Simulation summary

Formula; Space group; Functional; Result
Y3Fe8Ni; R-3m; DFT-r2SCAN; site moments (Ni) 0.65 μB
RbCeCl₄; Pnma, no. 62; r2SCAN+U; site moments (Ce) 0.99 μB